We ran GGA-PBEsol on AgPd3 (Pm-3m) and found that its cell volume V (Z = 1) is 59.93 Å³.

We ran r2SCAN meta-GGA on Sr10As2Se7 (C2/m) and found that its cell volume V is 2434 Å³ and its number of atoms in the cell is 76.

When Co4NbV3 (I4/mmm) is calculated with GGA-PBEsol, the cell volume V is 190.0 Å³ and the number of atoms in the cell is 16.

We ran r2SCAN+rVV10 on FrCsTe (Pnma) and found that its cell volume V (Z = 4) is 590.2 Å³ and its volume per atom is 49.18 Å³.